DFT results

Calculations on LaOs2Si2 in #139 with r2SCAN+rVV10 yield a unit cell volume of 177.7 Å³, a number of atoms in the cell of 10 and a volume per atom of 17.77 Å³.